Simulation summary

Formula & Symmetry & Theory & Magnetic-ion character at the poorer band edge in DMFT, set to 0 if gapless or if a wide band determines the gap [%] & Electronic heat capacity coefficient by DMFT [mJ/(mol K²)] \\
\hline
Ti4AlGe6Si & I-4m2 & PBEsol+DMFT at 600 K with a fixed double counting & 0.00 & 5.93 \\